DFT results

Hf₃As₂ (Pnma)
functional: r2SCAN
convex hull distance ΔE_hull: 0.0 meV atom⁻¹
cohesive energy E_c: 5.99 eV per atom
total DOS at the Fermi energy: 0.40 per eV per atom
bare Sommerfeld coefficient: 4.75 mJ/(mol K²)
density: 11.75 g/cm3
SOC-corrected formation energy: -1.024 eV per atom

Ba₂CuAu₆Ge (R3̄m)
functional: r2SCAN
convex hull distance ΔE_hull: 66 meV atom⁻¹
cohesive energy E_c: 3.72 eV per atom
total DOS at the Fermi energy: 0.42 per eV per atom
bare Sommerfeld coefficient: 9.9 mJ/(mol K²)
density: 10.97 g/cm3
SOC-corrected formation energy: -0.479 eV per atom

β-Nb₂N (P3̄1m)
functional: r2SCAN
convex hull distance ΔE_hull: 0.0 meV atom⁻¹
cohesive energy E_c: 6.94 eV per atom
total DOS at the Fermi energy: 0.37 per eV per atom
bare Sommerfeld coefficient: 2.64 mJ/(mol K²)
density: 8.21 g/cm3
experimental value: Nb2N (hexagonal, P63/mmc): density = 8.31 g/cm³ (theoretical (X-ray) density)

Y2RhIrGe2 (Pmc21)
functional: r2SCAN
convex hull distance ΔE_hull: 0.0 meV atom⁻¹
cohesive energy E_c: 5.80 eV per atom
total DOS at the Fermi energy: 0.35 per eV per atom
bare Sommerfeld coefficient: 4.92 mJ/(mol K²)
density: 9.16 g/cm3
SOC-corrected formation energy: -1.034 eV per atom

ZrTa2B4 (Immm)
functional: r2SCAN
convex hull distance ΔE_hull: 28 meV atom⁻¹
cohesive energy E_c: 7.56 eV per atom
total DOS at the Fermi energy: 0.14 per eV per atom
bare Sommerfeld coefficient: 2.31 mJ/(mol K²)
density: 10.91 g/cm3
SOC-corrected formation energy: -0.936 eV per atom

Ca5Pt2Ga (I4/mcm)
functional: r2SCAN
convex hull distance ΔE_hull: 1 meV atom⁻¹
cohesive energy E_c: 3.84 eV per atom
total DOS at the Fermi energy: 0.25 per eV per atom
bare Sommerfeld coefficient: 4.72 mJ/(mol K²)
density: 5.15 g/cm3
SOC-corrected formation energy: -0.730 eV per atom

TaNi₈ (I4/mmm)
functional: r2SCAN
convex hull distance ΔE_hull: 24 meV atom⁻¹
cohesive energy E_c: 5.15 eV per atom
total DOS at the Fermi energy: 1.07 per eV per atom
bare Sommerfeld coefficient: 22.77 mJ/(mol K²)
density: 10.76 g/cm3
SOC-corrected formation energy: -0.130 eV per atom

BaNi₃Ge₂ (C2/m)
functional: r2SCAN
convex hull distance ΔE_hull: 61 meV atom⁻¹
cohesive energy E_c: 4.33 eV per atom
total DOS at the Fermi energy: 0.61 per eV per atom
bare Sommerfeld coefficient: 8.64 mJ/(mol K²)
density: 6.98 g/cm3

FeRh3Ir4 (C2/m)
functional: r2SCAN
convex hull distance ΔE_hull: 26 meV atom⁻¹
cohesive energy E_c: 6.24 eV per atom
total DOS at the Fermi energy: 0.98 per eV per atom
bare Sommerfeld coefficient: 18.48 mJ/(mol K²)
density: 16.99 g/cm3
SOC-corrected formation energy: -0.062 eV per atom

Ag₃S₂ (Fdd2)
functional: r2SCAN
convex hull distance ΔE_hull: 69 meV atom⁻¹
cohesive energy E_c: 2.95 eV per atom
total DOS at the Fermi energy: 0.47 per eV per atom
bare Sommerfeld coefficient: 5.60 mJ/(mol K²)
density: 6.36 g/cm3

YNi4Sn2 (I4/mcm)
functional: r2SCAN
convex hull distance ΔE_hull: 5 meV atom⁻¹
cohesive energy E_c: 4.56 eV per atom
total DOS at the Fermi energy: 0.59 per eV per atom
bare Sommerfeld coefficient: 9.73 mJ/(mol K²)
density: 8.31 g/cm3
SOC-corrected formation energy: -0.385 eV per atom

Mn₃O₂F₆ (Pc)
functional: r2SCAN+U
convex hull distance ΔE_hull: 63 meV atom⁻¹
total DOS at the Fermi energy: 0.016 per eV per atom
bare Sommerfeld coefficient: 0.4 mJ/(mol K²)
density: 4.13 g/cm3